DFT results

CaY3Zn4 (No. 123) | r²SCAN | bulk elastic modulus 58 GPa